Computed values

silver aluminum telluride (101)/Zr₃GeO₈(101) heterojunction by r2SCAN+rVV10 with HSE06 band edges => valence-band offset (film minus the substrate) 3.28 eV, conduction-band offset (film minus the substrate) -0.47 eV
Rb₃LiCu₂Cl₈ [C2/m] by HSE06 hybrid DFT => computed electronic band gap 2.2 eV
tungsten disilicide (001)/chromium(100) by r2SCAN+rVV10 => work of separation 3.85 J m⁻², minimum atom–atom distance between film and substrate 2.32 angstrom, contact potential difference 0.78 eV
HfSiO4 [I41/amd], P on Si's site next to a vacancy of Si by PBE0 (remark: P_Si–v_Si can rearrange into a lower defect; v_Si can rearrange into a lower defect) => binding energy of the complex for P_{Si} (q = +1) + Vac_{Si} (q = -1) -> (P_{Si}–Vac_{Si}) (q = 0) (energy released on pairing) 0.35 eV
P4O6 [P21/m], (110) surface by r2SCAN+rVV10 => surface energy 0.1 J m⁻²
Cs₂HgSn [Cmcm], start: HSE06 by GW (G₀W₀@HSE06) => computed electronic band gap 1.0 eV
La₃AgGeS₇ [P6₃], element: Ag by r2SCAN, harmonic => single-axis r.m.s. atomic displacement √⟨u²⟩ of Ag at T = 298 K (r2SCAN meta-GGA) 0.113 angstrom
Ba5Cu [Cm] by r2SCAN meta-GGA => saturation magnetic polarisation Js 0.028 T, spin polarization P at the Fermi energy 21 %
β-Al0.25Ga1.75O3/β-Al0.5In0.25Ga1.25O3 on β-Al0.5In0.25Ga1.25O3(001) by a dielectric-dependent hybrid+SOC (remark: this method failed a lab check: barrier for holes) => valence-band offset (first layer minus the second layer) -0.064 eV
Ba₂PtGa [R3m] by r2SCAN meta-GGA => E_f -0.7 eV atom⁻¹
thorium monotelluride (100)/tungsten trioxide (001) by r2SCAN+rVV10 (remark: this method failed a lab check: work of separation) => work of separation 4.24 J m⁻²
NbCuSe2 [P63mc] by PET-OMat-S (machine-learned potential) => E_f -0.6 eV atom⁻¹
CsCaYBr₆ [P3̄1c] by r2SCAN+rVV10 => bulk-to-shear modulus ratio 2.66, longitudinal sound velocity 2.18 km/s, transverse speed of sound 1.09 km/s, mean acoustic wave velocity 1.22 km/s, TD 106 K, lower limit of lattice thermal conductivity 0.21 W/(m K)
Sr2BiPuO6 [C2/m] by r2SCAN+U => NN Pu–O separation 2.14 angstrom, NN Bi–O separation 2.32 angstrom, NN Sr–O separation 2.49 angstrom
NbReMo₂Se₈ [Pmm2], -1.5% isotropic strain within the (010) plane by rev-vdW-DF2 => density of states N(E) averaged over approximately EF ± 0.4 eV 0.456 states/eV per atom
Ba₃NSe [C2/c] by r2SCAN+rVV10 => stiffness matrix element C46 -2.0 GPa
YFeSi [P4/nmm], (001)-oriented surface, terminated by Y over Si by r2SCAN meta-GGA => site-projected magnetic moment of the outermost Fe atoms 2.82 Bohr magnetons
Ba₆Pd₂HBr₃ [C2/m] by r2SCAN+rVV10 => average Ba Bader charge 1.17 e, average Pd Bader charge -1.77 e, average H Bader charge -0.84 e, average Br Bader charge -0.89 e
Tl₂Co(H₂P₂O₇)₂·2H₂O [P1̄] by r2SCAN+U => computed electronic band gap 4.0 eV
LaRh₂In [P6₃/mmc] by r2SCAN meta-GGA => average La Bader charge 1.46 e, average Rh Bader charge -0.88 e, average In Bader charge 0.30 e
K3Cr(AsO4)2 [P-3m1] by r2SCAN+U => magnetic moment per atom 0.0 μB per atom
Pd₈Cu₂Ga [C2/m] by r2SCAN meta-GGA => palladium 4d density of states at the Fermi energy per eV per palladium atom 0.98, copper 3d density of states at the Fermi energy per eV per copper atom 0.25, gallium 4s density of states at the Fermi energy per eV per gallium atom 0.086, gallium 4p density of states at the Fermi energy per eV per gallium atom 0.17
Sr₂HfGeO₆ [P4/mmm] by r2SCAN meta-GGA => Vzz at the Sr nucleus -0.112 ×10²¹ V/m², quadrupole asymmetry parameter for strontium 0.00, abs(CQ) for Sr 0.825 MHz, maximum strontium nuclear quadrupole resonance (NQR) frequency 0.137 MHz, Vzz at the Hf nucleus 32.1 ×10²¹ V/m², quadrupole asymmetry parameter for hafnium 0.00
Ti4BN2 [Cmcm], dilute O solute on N's site by r2SCAN meta-GGA => solution energy referenced to the solute chemical potential at saturation 0.03 eV, volume difference relative to the pure host -0.3 Å³ per solute atom